Calculated properties

AgSnP2Se6 (#5)
functional: r2SCAN+rVV10
total DOS at the Fermi energy calculated with SOC: 0.38 per eV per atom

NaTl2PuCl6 (#14)
functional: r2SCAN+U
heat of formation: -1.89 eV per atom

KEuGeS4 (#4)
functional: HSE06
calculated direct band gap: 0.82 eV
experimental value: band gap = 1.71 eV (monoclinic)

SrAu4Al4 (#87)
functional: r2SCAN
shear modulus of elasticity: 38.5 GPa
elastic modulus (E): 101 GPa
ν: 0.32
density: 8.77 g cm⁻³
K: 91.9 GPa
universal elastic anisotropy index: 1.8

Ba2IrPd3Sn4 (#115), Ir-193 Mossbauer data
functional: r2SCAN
Ir IS vs. Ir metal: -0.10 mm/s

AgS2TaO7 (Cmcm), +1.6% biaxial strain in the (100) plane
functional: rev-vdW-DF2
hole conductivity effective mass (directional harmonic mean): 4.312 mₑ
strain energy: 2.396 meV atom⁻¹
⟨σ∥⟩ (tension positive): 1.973 GPa

Rb2(OH)Br (P21/m), interstitial Rb, in the growth that favours it most
functional: r2SCAN+rVV10 with HSE06 band edges
defect formation energy E^f for a mid-gap Fermi level: 0.04 eV

LaAgO2 (P63/mmc)
functional: HSEsol
calculated energy gap: 4.13 eV